Task: estimate the hybrid DFT (HSE06) result for CsNaSb(100) (I4/mmm) (5.5 Å film).
Answer: calculated bandgap 0.18 eV

Task: estimate the hybrid DFT (HSE06) result for Bi$_{2}$FePdTi$_{2}$ (I$\bar{4}$2d).
Answer: calculated bandgap 0.00 eV